When K2CrSi3O9 in P1 is calculated with PBE+U (remark: another spin order may be lower), the total magnetic moment is 2.00 μB per formula unit.

When KMnNi₂P₂ in P3̄m1, #164 is calculated with r2SCAN meta-GGA (remark: the magnetic order is undecided), the total magnetic moment is 0.00 μB per formula unit.

When AuCu3-type TmIn₃ is calculated with MS0 (remark: other calculations of this phase find no net moment), the total magnetic moment is 1.50 μB per formula unit.

We ran r2SCAN meta-GGA on AlTi₃S₆ in C2/c, #15 and found that its total magnetic moment is 0.00 μB per formula unit.

We ran r²SCAN+SOC on H₄NiO₂F₂ in C2/m, #12 (remark: another spin order may be lower) and found that its total magnetic moment is 2.00 μB per formula unit.

When FeOBr (iron oxybromide) in P2/c, #13 is calculated with rVV10+SOC, the total magnetic moment is 0.00 μB per formula unit.

We ran DFT (PBE) on Th₂Ag in I4/mcm, #140 and found that its total magnetic moment is 0.00 μB per formula unit.

When Ta₉O₂₁(AsO₄) in I4̄, #82 is calculated with r2SCAN meta-GGA, the total magnetic moment is 0.00 μB per formula unit.

When Tl₄BSe₂SCl in Cm, #8 is calculated with r2SCAN meta-GGA, the total magnetic moment is 0.00 μB per formula unit.

When infinite-layer LaNiO₂ is calculated with HSE06 hybrid DFT (remark: doubtful; other calculations of this phase find no net moment), the total magnetic moment is 0.96 μB per formula unit.

When Zn₁₈W₁₇MoN₃₆ in P6̄m2, #187 is calculated with r2SCAN meta-GGA, the total magnetic moment is 0.00 μB per formula unit.

We ran r²SCAN+rVV10 on ThHS in I4/mmm (remark: the magnetic order is undecided) and found that its total magnetic moment is 0.49 μB per formula unit.

We ran r2SCAN meta-GGA on rock-salt lutetium monotelluride and found that its total magnetic moment is 0.00 μB per formula unit.

When YFeO₃ (yttrium orthoferrite) in P4mm, #99 is calculated with r2SCAN meta-GGA (remark: not the ground state), the total magnetic moment is 5.0 μB per formula unit.

We ran r2SCAN meta-GGA on Ba₃MgTa₂O₉ (barium magnesium tantalate) in P3̄m1, #164 and found that its total magnetic moment is 0.00 μB per formula unit.

We ran r²SCAN+rVV10 on BiNbSb2Te6 in P31m (remark: the magnetic order is undecided) and found that its total magnetic moment is 0.58 μB per formula unit.